DFT results

According to r²SCAN+rVV10, CaCs2O4Zr [P2/c] has a unit cell volume of 279.0 Å³ and a number of formula units Z of 2.
According to r²SCAN+rVV10, WCl4 [C2/m] has a unit cell volume (Z = 4) of 459.6 Å³.
At the PBEsol level, NiO4V [P2/c] shows a unit cell volume of 109.0 Å³ and a number of atoms in the cell of 12.
According to r2SCAN, Mg2O4Zr [Imma] has a unit cell volume of 331.3 Å³ and a number of atoms in the cell of 28.